When the (103) surface of ScWB4 (Immm) is calculated with r2SCAN, the surface energy is 2.61 J/m2.
When the (001) surface of V5Si (Cmmm) is calculated with r2SCAN, the surface energy is 2.38 J/m2.
When the (0001) surface of NaCu2Ga (R-3m) is calculated with r2SCAN, the surface energy is 0.49 J/m2.
When the (331) surface of spinel MgCr2O4 is calculated with r2SCAN, the surface energy is 2.25 J/m2.